DFT results

formula; symmetry; case; method; remark; shortest distance from Sr to its first shell of neighbours [Å]
orthorhombic perovskite SrMoO3; Imma, No. 74; -0.8% biaxial strain in the (001) plane; r²SCAN; doubtful; 2.705